First-principles data

Task: estimate the r2SCAN meta-GGA result for Ba2HfTiO6 (space group Fm-3m).
Answer: unit cell volume 544.0 Å³ and number of formula units Z 4

Q: What does DFT (PBEsol) give for Ni2Ga2Si (space group C2/m)?
A: The unit cell volume (Z = 2) is 129.7 Å³ and the volume per atom is 12.97 Å³.

Task: estimate the r²SCAN+rVV10 result for RaLa2Br8 (space group C2/m).
Answer: unit cell volume 700.0 Å³ and number of formula units Z 2

Task: estimate the r2SCAN meta-GGA result for Ba7MgMn4Fe4O24 (space group Cm).
Answer: unit cell volume (80 atoms) 994.4 Å³

Task: estimate the DFT (PBEsol) result for LuSc2TaO7 (space group C2221).
Answer: unit cell volume (44 atoms) 513.9 Å³ and volume per atom 11.68 Å³

Q: What does HSE06 hybrid DFT give for SrLaNb2O3N3 (space group P1)?
A: The unit cell volume is 265.4 Å³ and the number of formula units Z is 2.

Task: estimate the DFT (PBE) result for Mo2Pt2Cu (space group I4mm).
Answer: unit cell volume 147.9 Å³, number of atoms in the cell 10 and volume per atom 14.79 Å³

Task: estimate the r²SCAN+U result for Ba2TiVO6 (space group I4mm).
Answer: unit cell volume (20 atoms) 255.8 Å³

Q: What does DFT (PBEsol) give for Li2Be2PAs (space group P4mm)?
A: The unit cell volume is 80.55 Å³ and the number of formula units Z is 1.

Q: What does DFT (PBE) give for ordered Zr0.25Ti0.75Si (space group Pm)?
A: The unit cell volume is 125.5 Å³ and the number of atoms in the cell is 8.

Q: What does r2SCAN meta-GGA give for Pd12AgB4 (space group Im-3)?
A: The unit cell volume is 470.9 Å³ and the number of atoms in the cell is 34.

Task: estimate the MACE-MPA-0 (machine-learned potential) result for Ca4ZnO5 (space group I4).
Answer: unit cell volume 267.8 Å³, number of formula units Z 2 and volume per atom 13.39 Å³

Task: estimate the r2SCAN meta-GGA result for GaSnGe2 (space group I-42d).
Answer: unit cell volume 413.0 Å³ and number of atoms in the cell 16

Q: What does PET-OMat-S (machine-learned potential) give for Ca4AgZn (space group P4/mmm)?
A: The unit cell volume (Z = 1) is 184.8 Å³ and the volume per atom is 30.81 Å³.

Task: estimate the DFT-LDA result for Bi3S3Se2 (space group I4/mmm) (remark: doubtful: this method may have relaxed the cell to another structure than the given one).
Answer: unit cell volume (Z = 4) 757.7 Å³

Task: estimate the DFT-LDA result for AgPdSn2 (space group P4/mmm) (remark: doubtful: it relaxed to a cell whose proportions differ from the given one's by over 8%).
Answer: unit cell volume 77.42 Å³ and number of atoms in the cell 4

Task: estimate the r2SCAN meta-GGA result for Sc3Co3GaGe2 (space group P-62m).
Answer: unit cell volume 140.6 Å³, number of atoms in the cell 9 and volume per atom 15.62 Å³

Task: estimate the optPBE-vdW result for ordered BeZn0.5Cd0.5Se2 (space group Pm).
Answer: unit cell volume 174.3 Å³ and number of atoms in the cell 8

Q: What does GFN1-xTB (tight binding) give for wurtzite InN (space group P63mc)?
A: The unit cell volume (Z = 2) is 69.67 Å³.

Task: estimate the rev-vdW-DF2 result for BaSrTl4O4 (space group P2/m) (remark: doubtful: it relaxed to a cell whose proportions differ from the given one's by over 8%).
Answer: unit cell volume 218.3 Å³ and number of formula units Z 1

Q: What does HSE06 hybrid DFT give for BaLu2As2 (space group I4/mmm)?
A: The unit cell volume (Z = 2) is 295.2 Å³ and the volume per atom is 29.52 Å³.

Task: estimate the r2SCAN meta-GGA result for ScCoGe (space group P-62m).
Answer: unit cell volume (9 atoms) 135.5 Å³

Task: estimate the SevenNet-0 (machine-learned potential) result for Cs2AlH5 (space group P4/mmm).
Answer: unit cell volume 168.3 Å³, number of atoms in the cell 8 and volume per atom 21.03 Å³

Task: estimate the rSCAN result for Na2Pt (space group P63/mmc).
Answer: unit cell volume (6 atoms) 125.1 Å³ and volume per atom 20.85 Å³

Q: What does r²SCAN+rVV10 give for Hg3Te2I2 (space group I212121)?
A: The unit cell volume (28 atoms) is 990.1 Å³.

Task: estimate the r²SCAN+D3(BJ) result for Ti2MoAl3 (space group P2/m).
Answer: unit cell volume 91.98 Å³ and number of atoms in the cell 6

Q: What does PET-OMat-S (machine-learned potential) give for Sc2YAlN4 (space group Cmm2)?
A: The unit cell volume is 571.7 Å³, the number of formula units Z is 6 and the volume per atom is 11.91 Å³.

Task: estimate the PET-MAD-S 1.6 (machine-learned potential) result for vacancy-ordered double perovskite Cs2SnCl6 (space group Fm-3m).
Answer: unit cell volume 1148 Å³ and number of formula units Z 4

Q: What does PET-MAD-S 1.6 (machine-learned potential) give for MgSiSb2 (space group Pna21)?
A: The unit cell volume (Z = 4) is 483.9 Å³.

Q: What does MACE-MPA-0 (machine-learned potential) give for MoMn3S4 (space group P-43m)?
A: The unit cell volume (Z = 1) is 162.6 Å³.

Q: What does r²SCAN+rVV10 give for Co7O10 (space group C2/m)?
A: The unit cell volume is 318.6 Å³, the number of formula units Z is 2 and the volume per atom is 9.370 Å³.

Task: estimate the DFT (PBEsol) result for PdNiCu2 (space group R-3m).
Answer: unit cell volume (hexagonal axes) 144.3 Å³ and number of formula units Z 3